Calculated properties

According to r²SCAN, TaNiRhGa (I-4m2) has a size of the spin moment per nickel atom with spin-orbit interaction included of 0.60 μ_B, a size of the spin moment per rhodium atom with spin-orbit interaction included of 0.21 μ_B and a total spin mag. moment incl. SO coupling of 1.02 μB per formula unit.
At the r²SCAN level, CaBe2Ge2-type Co2P2U shows a size of the spin moment per uranium atom with spin-orbit interaction included of 1.72 μ_B.
At the r²SCAN level, Ag4HfTi (P4/mmm) shows a size of the spin moment per hafnium atom with spin-orbit interaction included of 0.29 μ_B, a size of the spin moment per titanium atom with spin-orbit interaction included of 0.81 μ_B and a total spin mag. moment incl. SO coupling of 0.41 μB per formula unit.
At the r²SCAN level, Am2CO7Si (P-1) shows a size of the spin moment per americium atom with spin-orbit interaction included of 5.30 μ_B and a total spin mag. moment incl. SO coupling of 11.67 μB per formula unit.
At the r²SCAN level, FeGaHfIr (F-43m) shows a size of the spin moment per iron atom with spin-orbit interaction included of 1.06 μ_B.
According to r²SCAN+U, CsF4Np (Pnma) has a size of the spin moment per neptunium atom with spin-orbit interaction included of 3.31 μ_B.
At the r²SCAN+U level, Co2F7Rb2Tl (Imm2) shows a size of the spin moment per cobalt atom with spin-orbit interaction included of 2.63 μ_B.
According to r²SCAN+rVV10, AgI6Np (C2/m) has a size of the spin moment per silver atom with spin-orbit interaction included of 0.14 μ_B and a size of the spin moment per neptunium atom with spin-orbit interaction included of 2.95 μ_B.
According to r²SCAN+U+rVV10, I6VZr (P-31m) has a size of the spin moment per vanadium atom with spin-orbit interaction included of 2.58 μ_B.
According to r²SCAN, CrPd3Au2 (Cmmm) has a size of the spin moment per chromium atom with spin-orbit interaction included of 3.53 μ_B.